Calculated properties

At the rev-vdW-DF2 level, Ag3SI [Pmc21] shows a volume of the unit cell of 229.4 Å³ and a number of formula units Z of 2. At the r2SCAN+U level, orthorhombic Bi₂WO₆ [Aea2] shows a volume of the unit cell (36 atoms) of 501.8 Å³. According to HSEsol, SnPb6Si [P3m1] has a volume of the unit cell of 290.6 Å³ and a number of atoms in the cell of 8. At the r²SCAN level, Ni2GaO4 [Fd-3m] shows a volume of the unit cell of 549.4 Å³ and a number of formula units Z of 8. At the AM05 level, LaYS2 [R3m] shows a volume of the unit cell (hexagonal axes, 12 atoms) of 272.3 Å³. At the PBEsol level, monoclinic Ti₆Li₂ZnSn₃ [C2/m] shows a volume of the unit cell of 402.6 Å³ and a number of formula units Z of 2. At the r²SCAN level, CaPd2O4 [I41/a] shows a volume of the unit cell (28 atoms) of 339.9 Å³. According to mBEEF, tetragonal PSeO [I4/mmm] has a volume of the unit cell of 179.0 Å³ and a number of formula units Z of 4. According to HSEsol, Ti3Te2S2Cl4 [P2/m] has a volume of the unit cell (11 atoms) of 274.7 Å³. At the LDA level, TbIG (Tb₃Fe₅O₁₂) shows a volume of the unit cell (160 atoms) of 1776 Å³ and a volume per atom of 11.10 Å³. At the r2SCAN+rVV10 level, orthorhombic Sm₄AlSe₂ [Cmcm] shows a volume of the unit cell of 784.0 Å³ and a number of formula units Z of 4. At the r²SCAN level, In3Cu5O4 [C2/m] shows a volume of the unit cell of 384.9 Å³ and a number of atoms in the cell of 24. According to PBEsol, tetragonal ZrCd [P4/nmm] has a volume of the unit cell (4 atoms) of 84.16 Å³. At the r²SCAN level, tetragonal Ni₅InP [P4/mmm] shows a volume of the unit cell (Z = 1) of 84.93 Å³ and a volume per atom of 12.13 Å³. At the rev-vdW-DF2 level, monoclinic ZrTiTe₄Br₄ [C2] shows a volume of the unit cell of 608.0 Å³ and a number of formula units Z of 2. At the MACE-MPA-0 (machine-learned potential) level, hexagonal Ta₂VFe₃ [P6₃/mmc] shows a volume of the unit cell (Z = 2) of 163.2 Å³. According to PBEsol, monoclinic In₃Al₃N₅Sb [Cm] has a volume of the unit cell (24 atoms) of 358.7 Å³. According to LDA, CoNiSi [F-43m] has a volume of the unit cell of 143.7 Å³, a number of formula units Z of 4 and a volume per atom of 11.98 Å³. At the r²SCAN level, sudburyite (PdSb) shows a volume of the unit cell of 82.52 Å³ and a number of formula units Z of 2. According to PBEsol, zinc blende GaSb has a volume of the unit cell (8 atoms) of 228.5 Å³. At the PET-OMat-S (machine-learned potential) level, rhombohedral In₂CS [R3m] shows a volume of the unit cell (hexagonal axes, 12 atoms) of 257.5 Å³. According to PBEsol, rhombohedral InSb₄Al₂N₇ [R3m] has a volume of the unit cell (hexagonal axes) of 644.0 Å³ and a number of formula units Z of 3. According to r²SCAN, zinc blende BP [F-43m] has a volume of the unit cell of 93.08 Å³, a number of formula units Z of 4 and a volume per atom of 11.64 Å³. According to r2SCAN+rVV10, monoclinic Dy₂GeO₅ [C2/c] has a volume of the unit cell of 875.5 Å³ and a number of formula units Z of 8. At the r2SCAN+U level, monoclinic Na₂FeRhO₄ [P2/m] shows a volume of the unit cell of 85.20 Å³, a number of atoms in the cell of 8 and a volume per atom of 10.65 Å³. According to HSE06, D022 VNi₃ has a volume of the unit cell (Z = 2) of 86.07 Å³. According to BEEF-vdW, Fe2Rh5Pd [I4/mmm] has a volume of the unit cell (Z = 2) of 224.7 Å³. According to PET-OMat-S (machine-learned potential), monoclinic RuNi₃SiGe [Pm] has a volume of the unit cell (12 atoms) of 146.2 Å³. According to r2SCAN+rVV10, monoclinic RbAuI₃ [C2/m] has a volume of the unit cell (Z = 4) of 794.6 Å³. According to r²SCAN, tetragonal Sc₂IO₆ [P4₂/mnm] has a volume of the unit cell of 219.1 Å³ and a number of atoms in the cell of 18. At the PET-OMat-S+D3(BJ) (machine-learned potential) level, monoclinic GeSiO₄ [P2₁] shows a volume of the unit cell (12 atoms) of 169.7 Å³. At the r²SCAN level, tetragonal NdNi₂Sn₂ [P4/nmm] shows a volume of the unit cell of 197.3 Å³, a number of formula units Z of 2 and a volume per atom of 19.73 Å³.